Within GGA-PBE, MgScO(BO3) [Cm] is found to have a density of 3.27 g/cm³, an energy relative to the most stable decomposition products of 13 meV atom⁻¹ and an energy of cohesion of 6.42 eV atom⁻¹. In the lab, MgScO(BO3) (warwickite, Pnma) shows a density of 3.325 g/cm³ (X-ray diffraction).

KAsS₂ [#9] was studied in r2SCAN+rVV10, where its theoretical Eg equals 2.05 eV.

Within r²SCAN, LuAuO₂ [#166] is found to have a volume of 15.6 A^3/atom.

scheelite-type rubidium perrhenate was studied in r2SCAN+rVV10, where its theoretical direct band gap equals 4.68 eV.

LaTa2 [Fd-3m] was studied in GGA-PBE, where its total magnetic moment per atom equals 0.00 μ_B/atom.

Within r²SCAN, TlBO₂ (thallium metaborate) [#187] is found to have a density of 6.46 g/cm³, an energy relative to the most stable decomposition products of 31 meV atom⁻¹ and an energy of cohesion of 5.43 eV atom⁻¹.

HfNbC₂ [#164] (constrained to the TaNbC₂ lattice) was studied in GGA-PBEsol, where its theoretical Eg equals 0.00 eV.

Within DFT-LDA, a Cu-on-Zn substitution (Cu_{Zn}) in NaZnSb (sodium zinc antimonide) [#129] (1-in-8 replacement) is found to have a D(E) averaged from about 0.4 eV below to about 0.4 eV above EF of 0.168 states/eV per atom.